Computed values

compound & symmetry & theory & remark & result \\
\hline
InAl$_{6}$P$_{4}$Sb$_{3}$ & Cm, No. 8 & DFT (PBEsol) & - & unit cell volume (28 atoms) 682.7 Å³ \\
κ-Co$_{3}$AlC & - & r2SCAN meta-GGA & - & unit cell volume (Z = 1) 51.40 Å³ \\
Bi2Ge2S7 & C2/m & DFT (PBEsol) & - & unit cell volume (22 atoms) 563.5 Å³ \\
Ag$_{2}$Se & R32, No. 155 & DFT (PBE) & - & unit cell volume (hexagonal axes, Z = 18) 1980 Å³ \\
Sn$_{2}$SbBr & R-3m, No. 166 & DFT-LDA & - & unit cell volume (hexagonal axes, 12 atoms) 356.8 Å³ \\
RhCuGa$_{6}$ & Cmmm, No. 65 & r2SCAN meta-GGA & - & unit cell volume 271.4 Å³; number of atoms in the cell 16 \\
Ca$_{3}$Mg$_{3}$In$_{2}$Ga & P-62m, No. 189 & r2SCAN meta-GGA & - & unit cell volume (Z = 1) 236.9 Å³; volume per atom 26.32 Å³ \\
Ni3Sn-type Mg$_{3}$Cd & - & vdW-DF3-opt2 & - & unit cell volume 171.4 Å³; number of formula units Z 2 \\
Hg6SeS2Te3 & P31m & r2SCAN meta-GGA & - & unit cell volume (Z = 1) 375.3 Å³ \\
NiHf$_{2}$O$_{6}$ & P4$_{2}$/mnm, No. 136 & r²SCAN+U & - & unit cell volume (18 atoms) 201.8 Å³; volume per atom 11.21 Å³ \\
Mn6PtAu2 & Fmmm & r2SCAN meta-GGA & - & unit cell volume (Z = 4) 553.0 Å³ \\
Sc4ZrN & C2/c & MACE-MPA-0 (machine-learned potential) & - & unit cell volume 478.4 Å³; number of atoms in the cell 24 \\
Pb$_{2}$SnSeTe$_{2}$ & Cm, No. 8 & PET-OMat-S (machine-learned potential) & - & unit cell volume 792.0 Å³; number of atoms in the cell 24 \\
3R-NbS2 & R3m & PBE+D3(BJ) & - & unit cell volume (hexagonal axes, Z = 3) 166.4 Å³ \\
Ti$_{2}$Co$_{3}$Sn & P-3m1, No. 164 & r2SCAN meta-GGA & - & unit cell volume (Z = 1) 82.38 Å³ \\
Ta4RuC3 & R-3m & r2SCAN meta-GGA & - & unit cell volume (hexagonal axes) 299.0 Å³; number of formula units Z 3 \\
In$_{2}$GaAlO$_{6}$ & P-6m2, No. 187 & PBEsol+D3(BJ) & - & unit cell volume 112.6 Å³; number of formula units Z 1 \\
Bi$_{2}$(AsO$_{5}$)(OH) & Cm, No. 8 & r2SCAN meta-GGA & - & unit cell volume 254.2 Å³; number of atoms in the cell 20 \\
L12 MnNi3 & Pm-3m & DFT (PBEsol) & - & unit cell volume 43.20 Å³; number of atoms in the cell 4; volume per atom 10.80 Å³ \\
Cs$_{2}$PdTe$_{2}$ & Immm, No. 71 & WC & - & unit cell volume 370.3 Å³; number of atoms in the cell 10 \\
Nb3MoCrN5 & P3m1 & DFT (PBEsol) & - & unit cell volume (10 atoms) 99.93 Å³ \\
ordered Cd$_{0.5}$Hg$_{0.5}$S & R3m, No. 160 & DFT (PBE) & - & unit cell volume (hexagonal axes, 12 atoms) 317.6 Å³ \\
K$_{2}$CuNbS$_{4}$ & Fddd, No. 70 & r2SCAN meta-GGA & - & unit cell volume 1703 Å³; number of atoms in the cell 64; volume per atom 26.61 Å³ \\
Zr$_{2}$N & P4$_{2}$/mnm, No. 136 & DFT (PBEsol) & - & unit cell volume 94.49 Å³; number of formula units Z 2 \\
CrTiN$_{2}$ & R-3m, No. 166 & r²SCAN+U & - & unit cell volume (hexagonal axes, 12 atoms) 111.6 Å³ \\
Fe$_{2}$Ir$_{2}$Mn$_{2}$AlGa & P-4m2, No. 115 & DFT-LDA & doubtful & unit cell volume 95.74 Å³; number of formula units Z 1; volume per atom 11.97 Å³ \\
CaLaAlSn & Amm2, No. 38 & r²SCAN+SOC & - & unit cell volume 242.2 Å³; number of atoms in the cell 8; volume per atom 30.28 Å³ \\
Ce$_{2}$Be$_{10}$C$_{7}$ & I4/mmm, No. 139 & DFT (PBE) & - & unit cell volume 321.5 Å³; number of formula units Z 2; volume per atom 8.460 Å³ \\
MgLaZn & P-62m, No. 189 & DFT (PBEsol) & - & unit cell volume 217.8 Å³; number of formula units Z 3; volume per atom 24.20 Å³ \\
AgAu3In4Te8 & P1 & r²SCAN+rVV10 & - & unit cell volume 526.9 Å³; number of formula units Z 1 \\
GeAs2Se4 & P42/m & r²SCAN+rVV10 & - & unit cell volume (14 atoms) 409.4 Å³ \\
ScCu$_{3}$In$_{2}$O$_{6}$ & P-3m1, No. 164 & PET-MAD-S 1.6 (machine-learned potential) & - & unit cell volume (Z = 1) 160.0 Å³ \\